Crystal & Space group & Theory & Remark & E_vac − E_VBM (semilocal DFT) [eV] & Surface χ (semilocal DFT) [eV] \\
\hline
In2SeS2(0001) surface & P-3m1 & r2SCAN+rVV10 & about 1.7 eV more on a face of like energy & 5.52 & 4.26 \\
ZnBeGe2N4(1 0 0) surface & Pc & r2SCAN+rVV10 & from the mean of two faces 0.6 eV apart & 6.29 & 3.27 \\